DFT results

Q: What does HSE06 give for AgAuNiSn (P3m1, No. 156) (under an applied pressure of 2.5 GPa)?
A: The density of states within about 0.2 eV of the Fermi level is 0.260 states/eV per atom and the mean Fermi velocity is 5.794 10⁵ m/s.

Task: estimate the rVV10 result for MoSeTe (P-3m1).
Answer: density of states within about 0.2 eV of the Fermi level 0.491 states/eV per atom

Q: What does r2SCAN+SOC give for the (10-10) surface of IrZnGa (P-62m) (20.5 Å film)?
A: The density of states within about 0.2 eV of the Fermi level is 0.382 states/eV per atom.

Task: estimate the HSEsol result for TiZn2Si (P4/mmm, No. 123) (+1% isotropic strain within the (001) plane).
Answer: density of states within about 0.2 eV of the Fermi level 0.201 states/eV per atom, mean Fermi velocity 8.756 10⁵ m/s, energy relative to the unstrained cell 2.739 meV/atom and mean in-plane stress, positive in tension 3.002 GPa

Q: What does rev-vdW-DF2 give for LaCu (R-3m, No. 166) (using the SrCu cell parameters)?
A: The density of states within about 0.2 eV of the Fermi level is 1.130 states/eV per atom.

Q: What does TM give for ordered YIn0.5Ga0.5 (P4/mmm, No. 123) (remark: doubtful)?
A: The density of states within about 0.2 eV of the Fermi level is 0.517 states/eV per atom and the mean Fermi velocity is 3.889 10⁵ m/s.

Q: What does r2SCAN+SOC give for SrPd2Zn (R-3m, No. 166)?
A: The density of states within about 0.2 eV of the Fermi level is 0.331 states/eV per atom and the mean Fermi velocity is 7.276 10⁵ m/s.

Task: estimate the optB88-vdW result for HfZrRuRh (F-43m, No. 216).
Answer: density of states within about 0.2 eV of the Fermi level 0.752 states/eV per atom